Calculated properties

Task: estimate the PET-OMAD-S (machine-learned potential) result for V4Mo3 (I4/mmm).
Answer: unit-cell volume (14 atoms) 194.8 Å³

Task: estimate the PBEsol result for MgTi5N6 (C2/m).
Answer: unit-cell volume (24 atoms) 223.9 Å³

Q: What does r2SCAN+rVV10 give for cubic TiSnO3 (Pm-3m)?
A: The unit-cell volume is 59.60 Å³, the number of atoms in the cell is 5 and the volume per atom is 11.92 Å³.

Q: What does r2SCAN give for Zr5Al2C3 (R-3m)?
A: The unit-cell volume (hexagonal axes) is 496.8 Å³ and the number of atoms in the cell is 30.

Task: estimate the r2SCAN result for Li22PdTe12 (P-4m2).
Answer: unit-cell volume 815.5 Å³ and number of formula units Z 1

Q: What does LDA give for Al4P3N (Amm2)?
A: The unit-cell volume (Z = 2) is 273.7 Å³.

Task: estimate the PBE result for PbRuO3 (Pm-3m).
Answer: unit-cell volume (5 atoms) 63.50 Å³ and volume per atom 12.70 Å³

Q: What does LDA give for GaAlN2 (P-4m2)?
A: The unit-cell volume is 85.40 Å³ and the number of atoms in the cell is 8.

Q: What does LDA give for YScB2N4 (P2/m)?
A: The unit-cell volume is 76.61 Å³ and the number of atoms in the cell is 8.

Task: estimate the r2SCAN result for CaBi2O4 (C2/c).
Answer: unit-cell volume (Z = 16) 1978 Å³

Task: estimate the GFN1-xTB (tight binding) result for Ga2Al3P5 (R3m).
Answer: unit-cell volume (hexagonal axes) 654.2 Å³, number of formula units Z 3 and volume per atom 21.81 Å³

Task: estimate the r2SCAN+rVV10 result for Pb3PO2F7 (Pm).
Answer: unit-cell volume 188.0 Å³, number of atoms in the cell 13 and volume per atom 14.46 Å³